First-principles data

vdW-DF-cx predicts that rhombohedral WTe2 in R3m, #160 has a calculated E_gap of 0.83 eV. As measured, WTe2 (1T', 6-layer polytype) has a band gap of 0.06 eV (quantum spin Hall monolayer on bilayer graphene/6H-SiC, scanning tunneling spectroscopy).
r²SCAN gives orthorhombic Al3O3N(100) surface in Pnma, #62 (outermost layer a half-occupied layer of Al2O2, subsurface AlON) an E_surf of 2.52 J m⁻².
r2SCAN+rVV10 gives orthorhombic PtNa2Te2 in Cmc2_1, #36 a hole mass parallel to the c-axis of 0.56 m_0, a m_h* (∥ b) of 1.3 m_0 and an a-axis hole effective mass of 1.5 m_0.
HSE06 predicts that chalcopyrite AlCuS2 in I-42d, #122 has a bulk modulus B_0 of 81 GPa. In the lab, it shows a bulk modulus of 94 GPa (chalcopyrite).
r²SCAN predicts that monoclinic Zn2Ca2Ge in C2/m, #12 has an EFG V_zz (Ge) of -1.86 ×10²¹ V/m², a Ge quadrupolar asymmetry parameter η_Q of 0.78, a modulus of the germanium nuclear quadrupole coupling e²Qq/h of 8.80 MHz and a highest pure quadrupole resonance frequency of germanium of 1.39 MHz.
r²SCAN gives tetragonal Ni6La2BaB6C3(112) surface in I4/mmm, #139 (spin-unpolarized) an electron work function of 3.07 eV.
HSE06 predicts that norbergite (Mg3SiO4F2) has a calculated E_gap of 7.19 eV.
LDA gives rhombohedral PtV3Hf2 in R-3m, #166 (+1.5% strain applied along the [0001] axis) a D(E) averaged from about 0.2 eV below to about 0.2 eV above E_F of 0.824 states/eV per atom.